Simulation summary

We ran SevenNet-l3i5 (machine-learned potential) on Sr4TeSe3 (R-3m) and found that its unit-cell volume (hexagonal axes, 24 atoms) is 789.0 Å³.